DFT results

crystal & functional & remark & calculated Tauc bandgap Eg [eV] & index of refraction (n) for 633 nm light \\
\hline
amorphous 43.9Ta2O5–56.1MgO (mol%) & r2SCAN with HSE06's shift & a learned potential made the glass & 4.875 & 1.995 \\